First-principles data

formula  space group  functional  remark  result
ScCuF6  R-3m  r2SCAN0  another spin order may be lower  total magnetic moment 2.0 μB/formula unit
Ce3EuErN5  P2_1/m, No. 11  r2SCAN  4f moments left out; the magnetic order is undecided  net magnetic moment 8.41 μB/formula unit
beta-Zr2N2S  -  r2SCAN  -  total spin moment 0.00 μB/formula unit
NaMnO2  Cmc2_1, No. 36  PBEsol  -  net magnetic moment per formula unit 0.00 μB